DFT results

Ti₂SiGeO₈ in No. 119 was studied in GGA-PBEsol, where its volume of the conventional unit cell equals 241.4 Å³ and its number of atoms in the cell equals 24.

Within GGA-PBEsol, RuBe₄Ge in No. 216 is found to have a volume of the conventional unit cell (24 atoms) of 227.0 Å³ and a volume per atom of 9.457 Å³.

Li6OsO6 in R-3 was studied in r²SCAN, where its volume of the conventional unit cell (hexagonal axes, Z = 3) equals 361.1 Å³.

MgSiO₃ in No. 12 was studied in GGA-PBEsol, where its volume of the conventional unit cell (20 atoms) equals 200.5 Å³.

CrPdSe₃ in No. 10 was studied in r²SCAN+rVV10, where its volume of the conventional unit cell (Z = 2) equals 205.3 Å³.

SnAu₂MgLi₄ in No. 115 was studied in r²SCAN, where its volume of the conventional unit cell equals 133.8 Å³ and its number of atoms in the cell equals 8.

Within GGA-PBE, CuBiOTe in P4/nmm is found to have a volume of the conventional unit cell of 160.5 Å³ and a number of atoms in the cell of 8.

Within GGA-PBEsol, In₃LiSb₂Te₂ in No. 115 is found to have a volume of the conventional unit cell of 267.4 Å³ and a number of atoms in the cell of 8.